At the r²SCAN+rVV10 with HSE06 band edges level, Al on Ge's site in alpha-GeTe (R3m) (in the growth that favours it most) shows a formation energy with Fermi level in mid gap of 1.06 eV.
At the GGA-PBEsol level, HgCd₄Te₅ (R3m, no. 160) shows a volume of 34.2 Å³/atom.
At the r²SCAN+rVV10 level, MnTiTe4 (P2/m) shows a volume of 27.2 Å³/atom.
At the r²SCAN level, Nb4WRh (P2/m) shows a states at the Fermi level per eV per atom of its element (Nb 4d) of 0.67, a states at the Fermi level per eV per atom of its element (W 5d) of 0.69 and a states at the Fermi level per eV per atom of its element (Rh 4d) of 0.60.
According to r²SCAN+rVV10, ZrGeSeS3 (Cmc21) has an electron mass (along a) of 0.32 m_e, an electron mass (along b) of 1.4 m_e and an electron mass (along c) of 2.6 m_e.
According to rigid-ion Morse (force field), rutile tin dioxide (P4₂/mnm, no. 136) (+2.4% [001]/[110] shear strain) has a lowest optical phonon at the zone centre (negative if imaginary) of 171.2 cm⁻¹.
At the r²SCAN level, GaCoMn (P3̄m1, no. 164) shows a density of 7.99 g/cm³, an energy above competing phases of 24 meV/atom, a cohesive energy of 3.83 eV/atom and a states at Fermi level of 0.51 per eV per atom.
At the r²SCAN level, a neutral Sn vacancy (site 2 of 4) in Sn2Ge5 (P1) (28-atom cell) shows a density of states within about 0.4 eV of the Fermi level of 0.244 states/eV per atom.
According to r²SCAN + spin-orbit coupling, RbBiMnCl6 (P-31c) has a magnetic anisotropy constant of 0.041 MJ/m³, a magnetic anisotropy energy of 0.073 meV per magnetic atom, a magnetic anisotropy field of 0.50 T, a magnetic hardness parameter of 1.11, a bound on the energy product of 8 kJ/m³ and a spin magnetisation of 0.21 T.
According to r²SCAN, Mg₄TeSe₂S (P4̄m2, no. 115) has a powder d of 3.29 pm/V, a largest d with pump and harmonic polarised alike of 4.50 pm/V and a Miller ratio of 0.085 pm/V.
At the PET-MAD-S 1.6+D3(BJ) (machine-learned potential) level, AlGaPAs (R3m, no. 160) (-2% uniaxial strain parallel to [0001]) shows a lowest optical phonon at the zone centre (negative if imaginary) of 70.69 cm⁻¹.
According to r²SCAN, Au₂Pd₄Sr (I4/mmm, no. 139) has a mean Bader charge (Sr) of 1.40 e, a mean Bader charge (Pd) of -0.22 e and a mean Bader charge (Au) of -0.26 e.
According to rVV10, HfTeHI (R3m, no. 160) (+4.5% [11̄00]/[0001] shear strain) has a hole mass (harmonic mean over directions) of 0.614 m_e, an energy relative to the unstrained cell of 1.668 meV/atom and a shear stress of 0.540 GPa.
At the r²SCAN+rVV10 level, Sn₀.₃₁In₀.₃Ga₀.₂₂W₀.₁₇O₁.₉₁ glass (remark: a learned potential made the glass; this method failed its lab check; its conductivities tend to be low) shows a Allen-Feldman thermal conductivity (100 K) of 0.388 W/(m K), a Allen-Feldman thermal conductivity (150 K) of 0.508 W/(m K), a Allen-Feldman thermal conductivity (200 K) of 0.590 W/(m K), a Allen-Feldman thermal conductivity (250 K) of 0.647 W/(m K), a Allen-Feldman thermal conductivity (400 K) of 0.740 W/(m K) and a Allen-Feldman thermal conductivity (500 K) of 0.769 W/(m K).
According to r²SCAN + spin-orbit coupling, holes in In2Se3 (Imm2) (remark: The undoped crystal's own electrons and holes change the coefficient by 10 μV/K or more up to 10¹⁸ per cm³ at 600 K and up to 10¹⁹ at 900 K, and the second set's often at heavier doping and lower temperature too. Those values, of which some even have their sign reversed, hang on the gap, and on giving electrons and holes the same relaxation time. r2SCAN usually makes a gap too narrow. HSE06 gives these bands a gap of 1.14 eV) has a highest power factor over relaxation time (300 K) of 11 ×10¹⁰ W/(m K² s), a highest power factor over relaxation time (600 K) of 21 ×10¹⁰ W/(m K² s) and a highest power factor over relaxation time (900 K) of 28 ×10¹⁰ W/(m K² s).
At the r²SCAN+rVV10 level, the Ru₅Si₃(110) (Pbam)/InGaSb₂(100) (P4̄m2) [zincblende (110)] interface shows a shortest distance across of 2.47 Å and an interface dipole of 0.03 eV.